- BaPt2Al (space group Pmmn): r2SCAN ε2^inter(0.5 eV) 25, ε2^inter(0.75 eV) 15, ε2^inter(1 eV) 11, ε2^inter(1.25 eV) 16, ε2^inter(1.5 eV) 20, ε2^inter(2 eV) 15
- TaPt4Be3 (space group P4/mmm): r2SCAN ε2^inter(3 eV) 14, ε2^inter(5 eV) 8.5
- SrCaPdAu (space group Amm2): r2SCAN ε2^inter(3 eV) 6.0, ε2^inter(5 eV) 4.2
- trigonal AlNi4La2Si (space group P-3m1): r2SCAN ε2^inter(3 eV) 11, ε2^inter(5 eV) 6.9
- monoclinic PtNbSe4 (space group Cm): r2SCAN+rVV10 ε2^inter(3 eV) 14, ε2^inter(5 eV) 10
- orthorhombic IrTi (space group Amm2): r2SCAN ε2^inter(0.5 eV) 52, ε2^inter(0.75 eV) 45, ε2^inter(1 eV) 32, ε2^inter(1.25 eV) 27, ε2^inter(1.5 eV) 32, ε2^inter(2 eV) 25
- orthorhombic CuRhZrHf (space group Amm2): r2SCAN ε2^inter(3 eV) 14, ε2^inter(5 eV) 10
- monoclinic PdNa3As3 (space group C2/m): r2SCAN ε2^inter(3 eV) 7.0, ε2^inter(5 eV) 6.3
- CaLa5Al3 (space group P63/mcm): r2SCAN ε2^inter(3 eV) 8.4, ε2^inter(5 eV) 5.8
- monoclinic InRuPa (space group C2/m): r2SCAN ε2^inter(0.5 eV) 45, ε2^inter(0.75 eV) 33, ε2^inter(1 eV) 33, ε2^inter(1.25 eV) 28, ε2^inter(1.5 eV) 27, ε2^inter(2 eV) 18
- orthorhombic Ga2Cu9Sc3 (space group Immm): r2SCAN ε2^inter(0.5 eV) 127, ε2^inter(0.75 eV) 64, ε2^inter(1 eV) 39, ε2^inter(1.25 eV) 29, ε2^inter(1.5 eV) 24, ε2^inter(2 eV) 12
- tetragonal AlGaAu2Ba (space group I-4m2): r2SCAN ε2^inter(0.5 eV) 21, ε2^inter(0.75 eV) 16, ε2^inter(1 eV) 16, ε2^inter(1.25 eV) 22, ε2^inter(1.5 eV) 24, ε2^inter(2 eV) 24
- hexagonal TiSe2 (space group P6_3mc): r2SCAN+rVV10 ε2^inter(0.5 eV) 4.2, ε2^inter(0.75 eV) 11, ε2^inter(1 eV) 12, ε2^inter(1.25 eV) 15, ε2^inter(1.5 eV) 27, ε2^inter(2 eV) 8.0
- cubic GaIrCu2 (space group F-43m): r2SCAN ε2^inter(0.5 eV) 58, ε2^inter(0.75 eV) 25, ε2^inter(1 eV) 21, ε2^inter(1.25 eV) 16, ε2^inter(1.5 eV) 17, ε2^inter(2 eV) 16
- LaPd8Pt4 (space group I4/mmm): r2SCAN ε2^inter(3 eV) 13, ε2^inter(5 eV) 5.4
- monoclinic Au5Pd2La5 (space group C2/m): r2SCAN ε2^inter(3 eV) 8.8, ε2^inter(5 eV) 7.2
- tetragonal MoW4 (space group I4/m): r2SCAN ε2^inter(0.5 eV) 19, ε2^inter(0.75 eV) 26, ε2^inter(1 eV) 21, ε2^inter(1.25 eV) 17, ε2^inter(1.5 eV) 19, ε2^inter(2 eV) 27
- tetragonal Sn2AuIrLa (space group P4/nmm): r2SCAN ε2^inter(3 eV) 10, ε2^inter(5 eV) 7.4
- orthorhombic Pd2Sr2Ge (space group Fdd2): r2SCAN ε2^inter(0.5 eV) 47, ε2^inter(0.75 eV) 32, ε2^inter(1 eV) 39, ε2^inter(1.25 eV) 32, ε2^inter(1.5 eV) 25, ε2^inter(2 eV) 14
- rhombohedral Mg9Ca2Ba (space group R-3m): r2SCAN ε2^inter(3 eV) 5.6, ε2^inter(5 eV) 1.9
- LiTbCu2P2 (space group P-3m1): r2SCAN ε2^inter(3 eV) 13, ε2^inter(5 eV) 9.3
- tetragonal Au12Pd3Mg (space group P4/mmm): r2SCAN ε2^inter(3 eV) 9.1, ε2^inter(5 eV) 5.1
- Pd8Au2Te (space group C2/m): r2SCAN ε2^inter(0.5 eV) 102, ε2^inter(0.75 eV) 63, ε2^inter(1 eV) 44, ε2^inter(1.25 eV) 34, ε2^inter(1.5 eV) 28, ε2^inter(2 eV) 20
- hexagonal Al3AuRh2Zr3 (space group P-62m): r2SCAN ε2^inter(0.5 eV) 9.9, ε2^inter(0.75 eV) 14, ε2^inter(1 eV) 38, ε2^inter(1.25 eV) 37, ε2^inter(1.5 eV) 40, ε2^inter(2 eV) 25
- Ag2As3Se6 (space group C2/m): r2SCAN ε2^inter(3 eV) 34, ε2^inter(5 eV) 4.1
- orthorhombic Al2Zn9Ba3 (space group Immm): r2SCAN ε2^inter(0.5 eV) 101, ε2^inter(0.75 eV) 61, ε2^inter(1 eV) 37, ε2^inter(1.25 eV) 30, ε2^inter(1.5 eV) 25, ε2^inter(2 eV) 20
- hexagonal Ni8LaCaB2 (space group P6/mmm): r2SCAN ε2^inter(0.5 eV) 67, ε2^inter(0.75 eV) 52, ε2^inter(1 eV) 54, ε2^inter(1.25 eV) 38, ε2^inter(1.5 eV) 25, ε2^inter(2 eV) 25
- rhombohedral Rh4LaSe8 (space group R-3m): r2SCAN ε2^inter(3 eV) 11, ε2^inter(5 eV) 7.0
- ThRhSn (space group P-62m): r2SCAN ε2^inter(0.5 eV) 12, ε2^inter(0.75 eV) 14, ε2^inter(1 eV) 22, ε2^inter(1.25 eV) 26, ε2^inter(1.5 eV) 30, ε2^inter(2 eV) 24
- tetragonal MoRu2Ge (space group P4/mmm): r2SCAN ε2^inter(3 eV) 27, ε2^inter(5 eV) 9.9
- orthorhombic Bi3NiSr (space group Pmn2_1): r2SCAN+rVV10 ε2^inter(0.5 eV) 77, ε2^inter(0.75 eV) 43, ε2^inter(1 eV) 37, ε2^inter(1.25 eV) 32, ε2^inter(1.5 eV) 24, ε2^inter(2 eV) 20
- monoclinic Al3Au3Sr (space group P2_1/m): r2SCAN ε2^inter(3 eV) 11, ε2^inter(5 eV) 4.6